Calculated properties

K24Cs5 in I-43m | r²SCAN | volume of the unit cell (58 atoms): 4882 Å³
InBAsSb in Pm | r²SCAN | volume of the unit cell: 185.0 Å³ | number of formula units Z: 2
BaCaZn2 in Pmc21 | r²SCAN | volume of the unit cell: 257.4 Å³ | number of formula units Z: 2 | volume per atom: 32.18 Å³
Eu3Sb4S9 in Pnma | revPBE+D3 | volume of the unit cell (64 atoms): 1455 Å³ | volume per atom: 22.74 Å³
palladium (Pd) in Fm-3m | AM05 | volume of the unit cell (4 atoms): 57.87 Å³
In2ZnCa3 in Cmmm | r²SCAN | volume of the unit cell (Z = 2): 324.7 Å³
Bi2MnPb3O9 in P-3m1 | r²SCAN | volume of the unit cell (15 atoms): 214.8 Å³
MoCoSi2 in P4/mmm | r²SCAN | volume of the unit cell (4 atoms): 48.96 Å³ | volume per atom: 12.24 Å³